Calculated properties

TlSr3RhO6 [R-3c]; r²SCAN; average QTAIM atomic volume of Tl 18.0 Å³; average QTAIM atomic volume of Sr 16.1 Å³; average QTAIM atomic volume of Rh 11.2 Å³; average QTAIM atomic volume of O 13.3 Å³
CsRbHfSe3 [C2/c, #15]; r2SCAN+rVV10 shifted to the HSE06 gap; refractive index n (λ → ∞) 2.18; ion-clamped dielectric constant 4.73; refractive index n (λ = 589 nm) 2.34; birefringence Δn at long wavelengths 0.204; birefringence value (Δn) at λ = 589 nm 0.311; V_d 7.7